Computed values

Q: What does optB88-vdW give for AuIn5Sc (P4/mmm, #123)?
A: The cell volume per atom is 24.5 Å³ per atom.

Q: What does r2SCAN give for CrMoTa4 (P4/mmm, #123)?
A: The EFG Vzz (Mo) is 1.50 ×10²¹ V/m², the EFG asymmetry (Mo) is 0.00, the modulus of the molybdenum nuclear quadrupole coupling e²Qq/h is 0.799 MHz, the max. NQR freq. (Mo) is 0.240 MHz, the EFG Vzz (Cr) is 0.21 ×10²¹ V/m² and the EFG asymmetry (Cr) is 0.00.

Task: estimate the r²SCAN+U with independent particles and r²SCAN+U's gap, where absorption reaches 1 per μm result for LiMnO4Ti (Imma, #74).
Answer: E(α = 1 μm⁻¹) 1.43 eV

Task: estimate the r2SCAN result for BaEu2O5Pt (P-4b2, #117).
Answer: nearest-neighbour Pt–O distance 1.99 Å, nearest-neighbour Eu–O distance 2.27 Å and nearest-neighbour Ba–O distance 2.95 Å

Q: What does PET-OMat-S (machine-learned potential) give for FeRuSc2 (P4/mmm, #123)?
A: The Hill-averaged shear modulus GH is 38.88 GPa, the modulus of elasticity (Hill average) is 96.88 GPa, the elastic modulus C11 is 124.3 GPa, the elastic modulus C12 is 41.61 GPa, the elastic modulus C13 is 32.64 GPa and the elastic modulus C33 is 111.2 GPa.

Q: What does HSE06 give for Ge on Al's site in AlF3 (Cmcm) (site 8d at 0.25 0.25 0) (remark: further charges may be stable)?
A: The (+/-) defect level above the top of the valence band is 6.41 eV and the (+/-) defect level below the bottom of the conduction band is 3.84 eV.

Task: estimate the r²SCAN+U result for NaUO2(CO3) (Pmn21).
Answer: theoretical Eg^dir 1.91 eV and theoretical Eg (with SOC) 1.64 eV

Task: estimate the r²SCAN+rVV10 with HSE06 band edges result for the R-3m Sb2Te2Se(0001)/I41/amd TbVO4(100) heterojunction (remark: 4f levels left out).
Answer: valence band offset (Sb2Te2Se relative to TbVO4) 3.79 eV and conduction band offset (Sb2Te2Se relative to TbVO4) -0.455 eV

Task: estimate the r²SCAN+rVV10 result for TlBaScCl6 (P-31c).
Answer: nearest-neighbour Sc–Cl distance 2.49 Å, nearest-neighbour Ba–Cl distance 3.07 Å and nearest-neighbour Tl–Cl distance 3.15 Å

Q: What does r2SCAN give for As2Zr (P4/nmm, #129)?
A: The Zr 4d projected DOS at the Fermi level (states/eV per Zr atom) is 0.31, the As 4s projected DOS at the Fermi level (states/eV per As atom) is 0.035 and the As 4p projected DOS at the Fermi level (states/eV per As atom) is 0.29.

Task: estimate the the study of a defect in DD-RSH-CAM (in r²SCAN's lattice) result for a cadmium-on-gallium antisite defect in As4CdGa4Se (R3m, #160).
Answer: donor ionisation energy EC − ED calculated with DD-RSH-CAM 1.27 eV, defect acceptor ionization energy EA − EV from DD-RSH-CAM 0.44 eV and distance of the deepest charge transition level from the closer band edge, calculated with DD-RSH-CAM 0.44 eV

Q: What does r2SCAN give for In5PAs4 (Imm2)?
A: The theoretical bandgap is 0.24 eV.

Q: What does r²SCAN+rVV10 give for C8H11N4NaO8 (P-1)?
A: The carbon 2p occupation number per atom is 2.1, the VBM-referenced center of mass of the occupied C 2p partial DOS is -6.40 eV, the oxygen 2p occupation number per atom is 4.8, the VBM-referenced center of mass of the occupied O 2p partial DOS is -3.83 eV, the nitrogen 2p occupation number per atom is 3.7 and the VBM-referenced center of mass of the occupied N 2p partial DOS is -6.30 eV.

Q: What does revPBE+D3 give for CuN3 (I41/a)?
A: The high-frequency dielectric constant ε∞ is 6.33.

Q: What does r2SCAN give for CaN3Zr2 (Pnma, #62)?
A: The modulus of rigidity (G) is 150 GPa and the Young's modulus E is 359 GPa.

Q: What does r2SCAN give for Ga3IrY4 (Pmm2, #25)?
A: The hyperbolic window width is 0.00 eV and the interband ε2 averaged over 800–2500 nm is 34.